Calculated properties

[PBEsol] Cu₃SbTe₃S [R3m, No. 160]: energy of formation = 0.0 eV per atom
[r2SCAN] Al₆Be₂O₁₁ [P2₁, No. 4]: calculated gap's slope with the logarithm of the volume = -10.06 eV, gap's slope with pressure = 43.1 meV per GPa, calculated least direct gap's slope with the logarithm of the volume = -10.06 eV
[rMS-RPBEl] ordered Sn₀.₃₇₅Si₀.₁₂₅Ge₀.₅ [Pmm2, No. 25]: calculated band gap = 0.0 eV
[r2SCAN+rVV10] TiSnMoO7 [P21/m], (001) surface: surface semilocal ionisation energy = 8.94 eV, surface semilocal electron affinity = 6.80 eV